Within HSE06 hybrid DFT, the (10-10) face of Al1 N1 (top layer Al1 N1, then Al1 N1, from the bulk band edges) is found to have a surface IP of 6.67 eV. Experimentally, Al1 N1 (P63mc) has a surface ionisation energy of 9.5 eV (air-exposed epitaxial film, unchanged after sputter and anneal, synchrotron ARUPS).

The (111) surface of MgVO3 (Cmcm) (ending in O over O and MgV, from the bulk band edges) was studied in r2SCAN meta-GGA, where its surface IP equals 4.55 eV.

Within r2SCAN meta-GGA, the (001) face of F1 Mo1 O4 Tb1 (P21/c) (top layer O, then F (out of OF), O (out of OF) and Mo, from the bulk band edges) (remark: 4f levels left out) is found to have a surface IP of 9.04 eV.

Within HSE06 hybrid DFT, the (100) surface of C2H8Cl2CuN4 (C2/c) (ending in H over H, C, H, H and H, from the bulk band edges) is found to have a surface IP of 6.17 eV.